According to PBE, InAl5As6 in Cm has a cell volume of 586.6 Å³ and a number of atoms in the cell of 24.
At the r2SCAN level, CuO in #160 shows a cell volume (hexagonal axes) of 200.8 Å³ and a number of formula units Z of 9.
According to PBEsol, AlFeLa2O6 in #225 (remark: doubtful) has a cell volume (Z = 4) of 449.5 Å³.
According to r2SCAN+rVV10, MoWO6 in #31 has a cell volume of 196.1 Å³ and a number of formula units Z of 2.
According to r2SCAN, NbZrO4 in #123 has a cell volume of 63.68 Å³ and a number of atoms in the cell of 6.
According to PET-OMATPES (a learned potential that was trained on r2SCAN), at its own relaxed structure and not DFT's, cerussite (PbCO3) in #62 has a cell volume of 268.2 Å³ and a number of atoms in the cell of 20.
According to LDA, sylvanite AuAgTe4 has a cell volume of 310.7 Å³ and a number of atoms in the cell of 12.
According to PBE, B2 ZnNi has a cell volume (Z = 1) of 24.12 Å³ and a volume per atom of 12.06 Å³.
According to MACE-MPA-0 (machine-learned potential), AlGaSb2 in #8 has a cell volume of 191.6 Å³, a number of formula units Z of 2 and a volume per atom of 23.95 Å³.
According to SevenNet-l3i5 (machine-learned potential), ZnPtSr in #194 has a cell volume of 142.8 Å³ and a number of formula units Z of 2.
At the r2SCAN+D3(BJ) level, PdSn2TeS4Se in #1 shows a cell volume of 212.2 Å³ and a number of formula units Z of 1.
At the PBEsol level, Sc4GaN5 in I4/m shows a cell volume (20 atoms) of 217.1 Å³.
At the LDA level, HgCdSeTe in #156 shows a cell volume (4 atoms) of 119.5 Å³ and a volume per atom of 29.88 Å³.
At the r2SCAN level, KNaFeO5P in #57 shows a cell volume of 571.0 Å³ and a number of formula units Z of 4.
At the r2SCANh level, Be2ZnN2 in #137 shows a cell volume of 83.50 Å³, a number of atoms in the cell of 10 and a volume per atom of 8.350 Å³.
According to r2SCAN+rVV10, C15H14N4O4 in #2 has a cell volume (Z = 2) of 680.8 Å³.